Computed values

Within r2SCAN+SOC, Ca3Mg3In2Ga (P-62m) is found to have a unit-cell volume (Z = 1) of 236.6 Å³. FePt₄Pd₄ (I4/mmm) was studied in DFT (r2SCAN), where its unit-cell volume (Z = 2) equals 268.2 Å³. Within DFT (LDA), RbNaZrF6 (P312) is found to have a unit-cell volume (9 atoms) of 151.3 Å³. Hf₂Ti₂C₃H (C2/m) was studied in DFT (r2SCAN), where its unit-cell volume equals 182.4 Å³ and its number of atoms in the cell equals 16. orthorhombic tridymite (silica) (C222₁) was studied in WC, where its unit-cell volume (Z = 8) equals 336.3 Å³. YPtAs (P63/mmc) was studied in DFT (r2SCAN), where its unit-cell volume equals 242.3 Å³, its number of formula units Z equals 4 and its volume per atom equals 20.19 Å³. InGa₃As₄ (P4̄3m) was studied in PET-OMat-S+D3(BJ) (machine-learned potential), where its unit-cell volume equals 194.7 Å³ and its number of formula units Z equals 1. Y₃Sc₃RhSi₂ (P6̄2m) was studied in vdW-DF3-opt2, where its unit-cell volume equals 198.1 Å³ and its number of atoms in the cell equals 9. Fr₂GaF₅ (P4/mmm) was studied in DFT (r2SCAN), where its unit-cell volume equals 182.8 Å³ and its number of formula units Z equals 1. Within PET-MAD-S 1.6 (machine-learned potential), In3Ga4BSb8 (P3m1) is found to have a unit-cell volume (16 atoms) of 476.1 Å³ and a volume per atom of 29.75 Å³. Within DFT (PBEsol), SrRhSb (P6₃/mmc) is found to have a unit-cell volume (6 atoms) of 154.5 Å³. Within PBEsol+D3(BJ), AgBGe₄N₄ (P4̄3m) is found to have a unit-cell volume (10 atoms) of 299.0 Å³ and a volume per atom of 29.90 Å³. Within EAM (force field), 4H-gold (P6₃/mmc) is found to have a unit-cell volume of 68.03 Å³ and a number of atoms in the cell of 4. Bi₂InAlS₅ (P3m1) was studied in optB86b-vdW, where its unit-cell volume (9 atoms) equals 217.9 Å³ and its volume per atom equals 24.21 Å³. Within SevenNet-l3i5 (machine-learned potential), In3GaN4 (P3m1) is found to have a unit-cell volume (8 atoms) of 120.1 Å³. In₂ThBr₆ (C2/c) was studied in r2SCAN+rVV10, where its unit-cell volume equals 1139 Å³, its number of formula units Z equals 4 and its volume per atom equals 31.63 Å³. TaF₄ (tantalum tetrafluoride) (I4/mmm) was studied in vdW-DF3-opt1, where its unit-cell volume (Z = 2) equals 127.7 Å³. Y2Ni6AlTl3 (C2/m) was studied in DFT (PBEsol), where its unit-cell volume (24 atoms) equals 401.4 Å³ and its volume per atom equals 16.72 Å³. Ga4AlAsSb4 (Cm) was studied in PET-OMat-S (machine-learned potential), where its unit-cell volume equals 576.9 Å³ and its number of formula units Z equals 2. Sr₄Ag (Pm3̄m) was studied in WC, where its unit-cell volume (5 atoms) equals 218.0 Å³. MnAu₅ (Pmmn) was studied in SevenNet-0 (machine-learned potential), where its unit-cell volume (12 atoms) equals 209.7 Å³ and its volume per atom equals 17.48 Å³. LiThSb (I4/mmm) was studied in DFT (r2SCAN), where its unit-cell volume equals 312.8 Å³ and its number of formula units Z equals 4. WC-type HfS (P-6m2) was studied in DFT (r2SCAN), where its unit-cell volume (2 atoms) equals 34.20 Å³. RbTiMo₂O₈ (P3̄m1) was studied in DFT (r2SCAN), where its unit-cell volume (12 atoms) equals 210.8 Å³. Within DFT (PBEsol), zinc-blende gallium phosphide is found to have a unit-cell volume (8 atoms) of 160.9 Å³. Within MACE-MPA-0 (machine-learned potential), Co₃NiSi₄ (R3) is found to have a unit-cell volume (hexagonal axes, Z = 3) of 259.5 Å³ and a volume per atom of 10.81 Å³. Mn₂FeRu (P4mm) was studied in DFT (r2SCAN), where its unit-cell volume (Z = 1) equals 53.32 Å³. Within SevenNet-0 (machine-learned potential), Ag8CuBi3 (P3m1) is found to have a unit-cell volume of 262.6 Å³, a number of atoms in the cell of 12 and a volume per atom of 21.88 Å³. Within optB86b-vdW, NbRh2Zn (P4/mmm) is found to have a unit-cell volume (Z = 1) of 58.63 Å³ and a volume per atom of 14.66 Å³. Within DFT (PBEsol), Zr2GaN (R-3m) is found to have a unit-cell volume (hexagonal axes) of 188.6 Å³ and a number of formula units Z of 3. Li₃Zn₂SbO₆ (C2/m) was studied in DFT (r2SCAN), where its unit-cell volume equals 230.4 Å³ and its number of formula units Z equals 2. Within SCAN+rVV10, GaInN₂ (P3̄m1) is found to have a unit-cell volume of 103.9 Å³ and a number of formula units Z of 2.